DFT results

Task: estimate the r2SCAN with HSE06 band edges result for a Cl atom occupying an O lattice site (ClO) in Y4GeO8 (#62) (Wyckoff 4c, x = 0.12, y = 0.25, z = 0.78, in the chemical potential limit that most favors the defect).
Answer: E_f(q = +1, EF = E_VBM) -0.32 eV and E_f(q = -1, EF = E_VBM) 6.81 eV

Q: What does r2SCAN with HSE06 band edges give for a H interstitial (H_i) in Mg2PN3 (#36) (at the allowed chemical potentials that minimize its formation energy)?
A: The E_f(q = +1, EF = E_VBM) is -0.24 eV, the E_f(q = 0, EF = E_VBM) is 3.42 eV and the E_f(q = -1, EF = E_VBM) is 5.47 eV.

Q: What does r2SCAN with HSE06 band edges give for a F atom occupying a S lattice site (FS) in Cu4Na2S3 (#12) (4i, frac. coords. 0.34 0 0.89, growth conditions minimizing the defect's E_form)?
A: The E_f(q = -1, EF = E_VBM) is 2.25 eV.

Q: What does r2SCAN+rVV10 with HSE06 band edges give for a C atom occupying a P lattice site (CP) in GaSr2SiP (#11) (at the allowed chemical potentials that minimize its formation energy)?
A: The E_f(q = 0, EF = E_VBM) is 2.04 eV and the E_f(q = -1, EF = E_VBM) is 2.32 eV.

Task: estimate the r2SCAN with HSE06 band edges result for a native Ga interstitial (Ga_i) in wurtzite gallium monoarsenide (at the allowed chemical potentials that minimize its formation energy) (remark: further charges may be stable).
Answer: E_f(q = +1, EF = E_VBM) 1.63 eV and E_f(q = 0, EF = E_VBM) 2.96 eV

Q: What does r2SCAN with HSE06 band edges give for a Pr atom occupying a Zn lattice site (PrZn) in Zn5TeSe4 (#119) (4e site at (0, 0, 0.4), most favorable growth conditions for the defect)?
A: The E_f(q = +1, EF = E_VBM) is 0.41 eV, the E_f(q = 0, EF = E_VBM) is 2.46 eV and the E_f(q = -1, EF = E_VBM) is 5.11 eV.

Q: What does r2SCAN with HSE06 band edges give for a native Cd interstitial (Cd_i) in Cd2Na14O9 (#147) (at the allowed chemical potentials that minimize its formation energy) (remark: further charges may be stable)?
A: The E_f(q = 0, EF = E_VBM) is 2.58 eV.

Task: estimate the r2SCAN+rVV10 with HSE06 band edges result for the Te vacancy (VTe) in Bi4Te3S3 (#160) (under growth conditions most conducive to the defect, on the 3a site at (0, 0, 0.19)) (remark: further charges may be stable).
Answer: E_f(q = +2, EF = E_VBM) -0.26 eV, E_f(q = +1, EF = E_VBM) 0.47 eV and E_f(q = 0, EF = E_VBM) 1.19 eV

Task: estimate the r2SCAN with HSE06 band edges result for Cu on the In site (CuIn) in chalcopyrite copper indium selenide (at the allowed chemical potentials that minimize its formation energy).
Answer: E_f(q = -2, EF = E_VBM) 1.67 eV

Task: estimate the r2SCAN with HSE06 band edges result for a native Sr interstitial (Sr_i) in Ruddlesden-Popper HfSr2O4 (#139) (at the allowed chemical potentials that minimize its formation energy) (remark: further charges may be stable; The perfect crystal gains by a distortion that a defect or a carrier set off in another calculation, so it is probably unstable at 0 K, and these numbers are for the undistorted form).
Answer: E_f(q = +2, EF = E_VBM) -5.01 eV

Task: estimate the r2SCAN with HSE06 band edges result for a H interstitial (H_i) in GaPSeS3 (#1) (at the allowed chemical potentials that minimize its formation energy) (remark: further charges may be stable).
Answer: E_f(q = +1, EF = E_VBM) 0.01 eV, E_f(q = 0, EF = E_VBM) 1.84 eV and E_f(q = -1, EF = E_VBM) 3.58 eV

Q: What does r2SCAN with HSE06 band edges give for the Ru vacancy (VRu) in HfRu2Si (#225) (at the allowed chemical potentials that minimize its formation energy) (remark: further charges may be stable)?
A: The E_f(q = -2, EF = E_VBM) is 0.92 eV.